Simulation summary

compound, symmetry, experiment, method, phonon entropy Sph(50 K) [J/(mol K)], phonon entropy Sph(100 K) [J/(mol K)], phonon entropy Sph(200 K) [J/(mol K)], phonon entropy Sph(298 K) [J/(mol K)], phonon entropy Sph(600 K) [J/(mol K)], phonon entropy Sph(1000 K) [J/(mol K)]
Gd3Al5O12, Ia-3d, -, r2SCAN, 14, 60, 186, 308, 594, 834
monoclinic Zn2WO4, C2/c, -, r2SCAN+U, 18.2, 54.6, 119.0, 169.4, 275.1, 360.5
tetragonal K2PtBr4 (potassium tetrabromoplatinate), P4/mmm, -, r2SCAN+rVV10, 62.3, 141.4, 247.1, 314.3, 434.0, 522.9
monoclinic BiMnS2Br, C2/m, -, r2SCAN, 31.5, 77.5, 146.0, 192.0, 276.5, 340.0
B8O, Cm, -, r2SCAN, 0.0, 2.7, 18.9, 46.8, 141.3, 237.6
monoclinic YCu2ScTe4, P2/m, -, r2SCAN+rVV10, 53.6, 138.4, 257.6, 332.8, 470.4, 571.2
hexagonal Cd(OH)Cl (cadmium chloride hydroxide), P63mc, standard entropy 21 cal/(mol K) (298 K), r2SCAN+rVV10, 15.2, 37.2, 74.0, 101.6, 158.0, 203.2
hexagonal Ba3Sr3Bi2N2, P63/mmc, -, r2SCAN+rVV10, 89, 199, 343, 435, 605, 731
monoclinic C2H3BF4LiN, P21/c, -, r2SCAN+rVV10, 32, 80, 157, 217, 354, 478
AgBSe2, I-42d, -, r2SCAN, 22.4, 52.4, 98.4, 130.8, 195.2, 245.2
CuNi2(PO4)2, P21/c, -, r2SCAN+U, 10, 46, 131, 208, 385, 536
monoclinic NdSbO4 (neodymium orthoantimonate), P21/c, -, r2SCAN, 7.8, 29.4, 77.4, 118.2, 208.2, 280.8
LiCrP2O7, P21, -, r2SCAN+U, 7, 31, 94, 154, 298, 424
orthorhombic barium disilicide (BaSi2), -, -, r2SCAN, 15.6, 40.8, 78.3, 104.1, 153.9, 191.4
hexagonal terbium indate (TbInO3), P63cm, -, r2SCAN, 8.0, 29.0, 73.0, 109.5, 186.5, 248.0
orthorhombic Ho3GaO6, Cmc21, -, r2SCAN, 15, 56, 140, 212, 364, 486
Pr2NiO4, P42/ncm, -, r2SCAN+U, 12.6, 44.8, 112.0, 165.9, 275.8, 361.9
orthorhombic RbGeBr3 (rubidium germanium bromide), Pna21, -, r2SCAN+rVV10, 63.5, 128.5, 207.5, 256.0, 342.0, 405.5
tetragonal SrHCl (strontium hydride chloride), P4/nmm, -, r2SCAN, 8.1, 27.6, 57.3, 77.7, 120.3, 156.0
MgInGaF6, P312, -, r2SCAN, 36.0, 84.6, 173.7, 243.9, 387.0, 497.7
cubic NaCaIrH6, F-43m, -, r2SCAN, 10.8, 37.8, 84.6, 123.3, 216.9, 306.9
ScTi2N2, Immm, -, r2SCAN, 1.5, 12.5, 47.5, 81.0, 156.0, 217.0
triclinic MoC4O4F6, P-1, -, r2SCAN+U+rVV10, 44, 104, 204, 284, 471, 638
triclinic K2MgMo2O8·2H2O, P-1, -, r2SCAN, 34, 112, 255, 370, 619, 828
tetragonal LiBaAgGeS4, I-4, -, r2SCAN, 38.4, 98.4, 196.0, 265.6, 397.6, 498.4
trigonal Mg2Ga2Te2S3, P-3m1, -, r2SCAN+rVV10, 35.1, 101.7, 215.1, 295.2, 445.5, 558.9
CaMg2N2, P-3m1, -, r2SCAN, 2.5, 14.5, 51.5, 86.5, 162.5, 223.5
orthorhombic Cs3PO4 (tricesium phosphate), Pnma, -, r2SCAN, 53.6, 119.2, 204.8, 263.2, 383.2, 479.2
half-Heusler ZrPdPb, F-43m, -, r2SCAN, 13.5, 42.3, 85.5, 113.7, 165.0, 203.1
RuSbO4, P21/c, -, r2SCAN, 3.0, 18.0, 58.8, 97.2, 184.2, 256.8
orthorhombic Cs2CuNbSe4, Fddd, -, r2SCAN+rVV10, 75.2, 162.4, 278.4, 352.8, 489.6, 590.4
tetragonal RbInTe2, I4/mcm, -, r2SCAN+rVV10, 41.6, 92.0, 155.2, 193.6, 262.8, 313.6